First-principles data

[vdW-DF2] monoclinic TiMo3SSe7 [No. 6]: volume of the unit cell (Z = 1) = 280.0 Å³
[r²SCAN] monoclinic Y2WCrC3 [No. 8]: volume of the unit cell (14 atoms) = 199.9 Å³
[r²SCAN] La2ZnHgHf2As6 [Pm]: volume of the unit cell = 281.3 Å³, number of formula units Z = 1
[r²SCAN+rVV10] trigonal MnPt2O6 [No. 162]: volume of the unit cell (9 atoms) = 100.6 Å³
[r²SCAN+rVV10] orthorhombic Zr3SeS5 [No. 62]: volume of the unit cell (36 atoms) = 841.3 Å³, volume per atom = 23.37 Å³
[r²SCAN+rVV10] LaCoGe3 [I4mm]: volume of the unit cell = 183.7 Å³, number of atoms in the cell = 10
[GGA-PBEsol] tetragonal ZrPd2Cu [No. 139]: volume of the unit cell = 121.3 Å³, number of atoms in the cell = 8, volume per atom = 15.16 Å³
[PBE+U] Ag2FeGeO4 [Pc]: volume of the unit cell = 234.6 Å³, number of atoms in the cell = 16, volume per atom = 14.66 Å³
[PET-OMAD-S (machine-learned potential)] scheelite-type SrMoO4 [I41/a]: volume of the unit cell (24 atoms) = 344.6 Å³, volume per atom = 14.36 Å³
[SevenNet-l3i5 (machine-learned potential)] monoclinic MnFeSi [No. 8]: volume of the unit cell = 131.1 Å³, number of formula units Z = 4, volume per atom = 10.92 Å³
[GGA-PBEsol] Cd4Se3Te [P3m1]: volume of the unit cell = 236.7 Å³, number of formula units Z = 1, volume per atom = 29.58 Å³
[TM] monoclinic KAgAsCl6 [No. 5]: volume of the unit cell = 502.4 Å³, number of atoms in the cell = 18